[r2SCAN+rVV10] ordered MgTe0.5Se0.5 [R3m, #160]: rigidity modulus = 15.0 GPa, Young's modulus (Y) = 40.3 GPa, Poisson's ratio σ = 0.35, density ρ = 3.58 g/cc, bulk modulus B = 43.5 GPa, A^U = 1.2
[r2SCAN] BePt4S5 [I-4m2]: rigidity modulus = 39 GPa, Young's modulus (Y) = 106 GPa